Simulation summary

PET-MAD-S 1.6 (machine-learned potential) predicts that BiLa3Sc4O12 in P1 ((001) plane strained biaxially by +2%) has a strain energy of 7.730 meV atom⁻¹ and an average in-plane stress (tensile positive) of 4.401 GPa.
rVV10 predicts that GeSb2Se4 in R-3m (ε = -2.25% along [0001], all other strain components zero) has a strain energy of 2.413 meV atom⁻¹ and a uniaxial normal stress (compression negative) of -1.348 GPa.
HSE06 hybrid DFT gives TiNi2 in Cmcm (+1% uniaxial strain along [010]) a strain energy of 0.389 meV atom⁻¹ and a uniaxial normal stress (compression negative) of 0.957 GPa.
PET-OMat-S (machine-learned potential) gives Ge3Si2C in P3m1 ((11-20) plane strained biaxially by +2.4%) a strain energy of 11.74 meV atom⁻¹ and an average in-plane stress (tensile positive) of 4.043 GPa.
PET-OMAD-S (machine-learned potential) gives Pb3SnMgTe5 in R3m (-3% uniaxial strain along [11-20], other dimensions held) a strain energy of 6.154 meV atom⁻¹ and a uniaxial normal stress (compression negative) of -2.172 GPa.
r2SCAN meta-GGA predicts that CdMg2Se2Te in Cmc2_1 ([100] axis strained uniaxially by -1%) has a strain energy of 0.400 meV atom⁻¹ and a uniaxial normal stress (compression negative) of -0.442 GPa.
r2SCAN meta-GGA predicts that LaCaNaBr6 in P3 ((11-20) plane strained biaxially by -2.25%) has a strain energy of 4.577 meV atom⁻¹ and an average in-plane stress (tensile positive) of -1.142 GPa.
PET-OMat-S (machine-learned potential) gives ordered Mg0.6Hg0.4S0.2Te0.8 in R3m ([1-100] axis strained uniaxially by +2%) a strain energy of 1.595 meV atom⁻¹ and a uniaxial normal stress (compression negative) of 0.758 GPa.
MACE-MPA-0 (machine-learned potential) gives Ti2CGe MAX phase in P6_3/mmc ((10-10) plane strained biaxially by +1.5%) a strain energy of 5.213 meV atom⁻¹ and an average in-plane stress (tensile positive) of 4.152 GPa.
r²SCAN+D3(BJ) gives tetradymite (Bi2Te2S) in R-3m (shear strain of +2.25% between the [1-100] and [0001] directions) a strain energy of 0.718 meV atom⁻¹ and a stress in shear of 0.297 GPa.
CHGNet 0.3.0 (machine-learned potential) gives Mg2SeTe in P3m1 (-1.5% biaxial strain in the (0001) plane, other dimensions held) a strain energy of 2.967 meV atom⁻¹ and an average in-plane stress (tensile positive) of -1.004 GPa.
DFT-LDA predicts that C6HF5O in Cc ([100] axis strained uniaxially by -2%) has a strain energy of 0.278 meV atom⁻¹ and a uniaxial normal stress (compression negative) of -0.361 GPa.
GFN1-xTB (tight binding) gives TaTi3C3 in Cmcm ((010) plane strained biaxially by +0.8%) a strain energy of 1.991 meV atom⁻¹ and an average in-plane stress (tensile positive) of 3.674 GPa.
GFN1-xTB (tight binding) predicts that open-framework Si (Si24) in Cmcm ((010) plane strained biaxially by +1%) has a strain energy of 1.964 meV atom⁻¹ and an average in-plane stress (tensile positive) of 1.302 GPa.
rev-vdW-DF2 gives gray As in R-3m (-2.4% biaxial strain in the (0001) plane) a strain energy of 10.57 meV atom⁻¹ and an average in-plane stress (tensile positive) of -2.955 GPa.
r²SCAN+SOC predicts that Ni5U in F-43m ((001) plane strained biaxially by +2%) has a strain energy of 8.287 meV atom⁻¹ and an average in-plane stress (tensile positive) of 5.177 GPa.
PET-OMAD-S (machine-learned potential) gives Pd4Se in P-421c (+2.4% uniaxial strain along [001]) a strain energy of 2.084 meV atom⁻¹ and a uniaxial normal stress (compression negative) of 1.713 GPa.
r2SCAN meta-GGA gives MgHg3ZnTe5 in R3m (+1.2% uniaxial strain along [11-20]) a strain energy of 0.614 meV atom⁻¹ and a uniaxial normal stress (compression negative) of 0.484 GPa.
Stillinger-Weber (force field) gives Cd4ZnHgSe5Te in Cm (-3% uniaxial strain along [001]) a strain energy of 5.395 meV atom⁻¹ and a uniaxial normal stress (compression negative) of -2.054 GPa.
MACE-MPA-0 (machine-learned potential) predicts that bcc V ((111) plane strained biaxially by +1%) has a strain energy of 0.241 meV atom⁻¹ and an average in-plane stress (tensile positive) of 0.263 GPa.
optPBE-vdW predicts that GaZn2PN4 in I-4 ((001) plane strained biaxially by +2%) has a strain energy of 6.084 meV atom⁻¹ and an average in-plane stress (tensile positive) of 4.375 GPa.
PET-OMat-S (machine-learned potential) predicts that Al3Ru2Nb in P4/mmm (shear strain of +1.12% between the [001] and [100] directions) has a strain energy of 0.603 meV atom⁻¹ and a stress in shear of 1.192 GPa.
r2SCAN meta-GGA predicts that MgB2C2 in Pnnm (shear strain of +1.8% between the [010] and [001] directions) has a strain energy of 0.621 meV atom⁻¹ and a stress in shear of 1.202 GPa.
r²SCAN+D3(BJ) predicts that beta-acetonitrile (C2H3N) in Cmc2_1 ([010] axis strained uniaxially by +3%) has a strain energy of 0.454 meV atom⁻¹ and a uniaxial normal stress (compression negative) of 0.498 GPa.
OFR2 gives L12 Pd3Ti in Pm-3m ([111] axis strained uniaxially by +1.5%) a strain energy of 2.928 meV atom⁻¹ and a uniaxial normal stress (compression negative) of 4.426 GPa.
PET-OMat-S (machine-learned potential) gives Al2InN3 in P3m1 ((10-10) plane strained biaxially by +0.75%) a strain energy of 1.382 meV atom⁻¹ and an average in-plane stress (tensile positive) of 2.402 GPa.
r²SCAN+rVV10 predicts that calcium ferrite-type In2SrO4 ([001] axis strained uniaxially by -1.2%) has a strain energy of 1.168 meV atom⁻¹ and a uniaxial normal stress (compression negative) of -2.321 GPa.
r²SCAN+D3(BJ)+SOC gives wurtz-stannite CdAg2SiS4 ((010) plane strained biaxially by -1.2%) a strain energy of 1.265 meV atom⁻¹ and an average in-plane stress (tensile positive) of -0.754 GPa.
PET-OMAD-S (machine-learned potential) predicts that Al3YO6 in R3 (ε = +2.25% along [0001], all other strain components zero) has a strain energy of 4.738 meV atom⁻¹ and a uniaxial normal stress (compression negative) of 6.880 GPa.
PET-OMat-S (machine-learned potential) gives YScGaN3 in P3m1 (+1.5% uniaxial strain along [1-100], other dimensions held) a strain energy of 2.565 meV atom⁻¹ and a uniaxial normal stress (compression negative) of 4.466 GPa.
DFT-LDA predicts that V2Mg2O7 in C2/m ((100) biaxial strain, ε∥ = -1.5%, ε⊥ = 0) has a strain energy of 4.514 meV atom⁻¹ and an average in-plane stress (tensile positive) of -4.264 GPa.
rMS-RPBEl predicts that CdBaOSe in P6_3mc ((0001) plane strained biaxially by +1.5%) has a strain energy of 3.323 meV atom⁻¹ and an average in-plane stress (tensile positive) of 1.316 GPa.